Calculated properties

## Ta5N6 in C2/m, monoclinic
r²SCAN results
volume of the conventional unit cell (22 atoms): 243.8 Å³

## PuGe2 in P6/mmm, hexagonal
HSE results
remark: not the ground state; doubtful: the cell isn't fully relaxed
volume of the conventional unit cell (3 atoms): 66.07 Å³
volume per atom: 22.02 Å³